TiNi$_{2}$Si$_{2}$ (space group I4/mmm, no. 139)
functional: DFT (PBEsol)
formation energy: -0.71 eV per atom

Hf$_{4}$C$_{3}$N (space group R-3m, no. 166)
functional: DFT (r2SCAN)
formation energy: -1.34 eV per atom

Sc4BN5 (space group R-3m)
functional: DFT (r2SCAN)
formation energy: -1.80 eV per atom

K3NaAu2As2 (space group Pm)
functional: DFT (r2SCAN)
formation energy: -0.61 eV per atom

AlB$_{4}$N$_{5}$ (space group Imm2, no. 44)
functional: DFT-LDA
remark: doubtful: it includes the strain energy of another functional's geometry
formation energy: -1.39 eV per atom

TiHf$_{2}$NbO$_{8}$ (space group Cm, no. 8)
functional: revTPSS
remark: doubtful: it includes the strain energy of another functional's geometry
formation energy: -3.04 eV per atom

CsAg$_{2}$YCl$_{6}$ (space group R-3, no. 148)
functional: rVV10
formation energy: -1.67 eV per atom

Al$_{24}$RuB$_{7}$N$_{32}$ (space group P1, no. 1)
functional: DFT (r2SCAN)
formation energy: -1.29 eV per atom

L12 YTl$_{3}$
functional: hybrid DFT (HSE06)
remark: doubtful: it includes the strain energy of another functional's geometry
formation energy: -0.31 eV per atom

FrLiSnF6 (space group P312)
functional: DFT (r2SCAN)
formation energy: -2.95 eV per atom

(H$_{3}$O)(HF)F (space group P2$_{1}$/c, no. 14)
functional: r2SCAN+rVV10
formation energy: -1.46 eV per atom

Ra2Y(BO3)2Cl (space group P21/m)
functional: DFT (r2SCAN)
formation energy: -3.15 eV per atom